Simulation summary

orthorhombic Co3B2 in Pmn21, orthorhombic
functional: r2SCAN meta-GGA
formation energy: -0.21 eV per atom